Simulation summary

[r2SCAN] Ga3 O2 Sc9 (space group P-3m1) (remark: the magnetic order is undecided): largest atomic moment = 0.26 μB, magnetisation = 0.16 T, size of the spin polarisation at Fermi level = 15 %, lead of parallel spins over the best other order = 4 meV per magnetic atom
[r2SCAN] Al2 Co1 Y1 (space group Cmcm): mean interband ε2 from 800 to 2500 nm = 28
[r2SCAN] Al1 Sc3 Zn2 (space group P4/mmm): states at the Fermi level per eV per atom of its element (Sc 3d) = 1.14, states at the Fermi level per eV per atom of its element (Zn 3d) = 0.025, states at the Fermi level per eV per atom of its element (Al 3p) = 0.21
[r2SCAN] Si3 Tc5 (space group I4/mcm), (110) surface plane: work function = 4.9 eV
[r2SCANh] KI (space group Fm-3m): bulk modulus = 12 GPa; vs measured: bulk modulus 12.15 GPa (rock salt, single crystal, 298 K, adiabatic, ultrasonic pulse)
[r2SCAN+rVV10 with HSE06 band edges] rhombohedral copper aluminum oxide (01-12) grown on tetragonal Ba2ZrO4(001): valence offset (film less substrate) = 1.45 eV, conduction offset (film less substrate) = 0.33 eV
[r2SCAN] O3 Si2 (space group P-62c): static dielectric constant = 5
[r2SCAN] Ag6 In1 Zn5 (space group Cmmm): electrons per atom (filled shells, In 5p) = 3.2, band centre from the Fermi level (filled shells, In 5p) = -3.44 eV
[HSE06+SOC] S1 Se2 Sr3 (space group Immm), hole-type charge carriers: highest power factor over relaxation time (300 K) = 6.3 ×10¹⁰ W/(m K² s), highest power factor over relaxation time (600 K) = 18 ×10¹⁰ W/(m K² s), highest power factor over relaxation time (900 K) = 35 ×10¹⁰ W/(m K² s)
[r2SCAN] La1 O6 Ru1 Sr2 (space group P21/c): quadrupole coupling size (La) = 17.2 MHz, highest NQR line (La) = 3.64 MHz, field gradient Vzz (Ru) = 1.01 ×10²¹ V/m², field gradient's asymmetry (Ru) = 0.68, quadrupole coupling size (Ru) = 11.3 MHz, highest NQR line (Ru) = 3.15 MHz
[r2SCAN+U shifted to the HSE06 gap] Cr2 O8 Sr3 (space group P-1): calculated onset above band gap = 0.14 eV, onset of direct absorption at 10 per μm = 2.48 eV, direct absorption at 589 nm = 0.00 per μm, efficiency of an ideal solar cell 0.5 μm thick by direct absorption = 10.5 %
[r2SCAN] Rh1 Te2 Zr6 (space group P-62m): shear modulus = 60.8 GPa, Young's modulus = 156 GPa, Poisson ratio = 0.29, density = 7.69 g/cm³, hydrostatic bulk modulus = 122 GPa, universal anisotropy index = 0.09
[vdW-DF2] ordered W0.5Mo0.5Co (space group Cmmm): lowest optical phonon at the zone centre (negative if imaginary) = 53.96 cm⁻¹
[r2SCAN] Ge1 O6 Ru1 Ti1 (space group P21/c): density = 5.79 g/cm³, energy above competing phases = 15 meV/atom, cohesive energy = 5.64 eV/atom
[r2SCAN] MgHf3In4 (space group Pmna): formation energy = -0.2 eV/atom
[r2SCAN+rVV10] Ca1 Ga1 La2 N1 (space group P4/mmm): volume = 25 Å³/atom
[r2SCAN] Pd2 Sb2 Y1 (space group P4/nmm): plasma frequency = 3.07 eV, rms Fermi velocity = 3.60 ×10⁵ m/s, resistivity times mean free path = 21.3 ×10⁻¹⁶ Ω m², lowest plasma frequency = 2.93 eV, highest plasma frequency = 3.14 eV, resistivity times mean free path along best axis = 19.2 ×10⁻¹⁶ Ω m²
[r2SCAN+U] Mg2 Mn1 Nb2 O8 (space group C2/c), at 300 K: median free path (heat carriers) = 27 nm, median speed (heat carriers) = 3.2 km/s, median lifetime (heat carriers) = 7.6 ps
[r2SCAN] Nb6RuPd (space group I4/mmm), 99Ru Mössbauer spectrum: isomer shift against Ru metal (Ru) = 0.10 mm/s, quadrupole coupling (Ru) = -1.02 mm/s, field gradient Vzz (Ru) = -13.1 ×10²¹ V/m², field gradient's asymmetry (Ru) = 0.00
[r2SCAN] Ag1 Au1 Ca1 Zn2 (space group Imm2): reflectance (450 nm) = 73 %, reflectance (550 nm) = 75 %, reflectance (633 nm) = 81 %, reflectance (650 nm) = 81 %
[r2SCAN+SOC] Ir1 P1 Se1 (space group P21/c): r2SCAN gap with the coupling = 1.27 eV
[HSE06] Br3 F1 Pd1 (space group C2/m): calculated band gap = 0.0 eV
[r2SCAN+rVV10] C4H6ClN3O4 (space group P21/c): electrons per atom (filled shells, N 2p) = 3.9, band centre from the valence band top (filled shells, N 2p) = -5.30 eV, electrons per atom (filled shells, Cl 3p) = 1.4, band centre from the valence band top (filled shells, Cl 3p) = -7.64 eV
[r2SCAN] Rh1 Ru1 Sc2 (space group P4/mmm): interband ε2 (3 eV) = 10, interband ε2 (5 eV) = 14
[r2SCAN] Bi2CuO3(SO4) (space group C2/c): gap slope with pressure = 14.2 meV/GPa, calculated gap slope with log volume = -0.83 eV, log moment slope with log volume = 0.06, hydrostatic bulk modulus = 58.5 GPa
[r2SCAN] Cu1 Ir1 Pd1 Sn1 (space group F-43m): permittivity at 633 nm (ε1) = -3.7, permittivity at 633 nm (ε2) = 12
[r2SCAN+rVV10] In1 Sb1 Te2 (space group R3m): permittivity at 633 nm (ε1) = -1.9, permittivity at 633 nm (ε2) = 47
[r2SCAN] Au3 Tm1 (space group Pmmn): resistivity times mean free path along worst axis = 19.7 ×10⁻¹⁶ Ω m²
[r2SCAN+rVV10] 1L-hafnium nitride chloride/1L-gallium selenide: binding energy = 12.4 meV/Å², spacing = 3.53 Å, interface dipole = -0.0537 eV
[r2SCAN] Ag1 La2 Zn1 (space group Fm-3m): electrons per atom (filled shells, La 5d) = 2.4, band centre from the Fermi level (filled shells, La 5d) = -1.65 eV, electrons per atom (filled shells, La 4f) = 0.2, band centre from the Fermi level (filled shells, La 4f) = -1.17 eV, electrons per atom (filled shells, Ag 4d) = 9.7, band centre from the Fermi level (filled shells, Ag 4d) = -5.07 eV
[HSE06] Li1 S4 Ti1 U1 (space group Imma): calculated band gap = 1.4 eV
[HSE06] Cs1 Pb1 Se4 V1 (space group P212121): calculated least direct gap = 1.74 eV, calculated band gap with spin-orbit coupling = 1.58 eV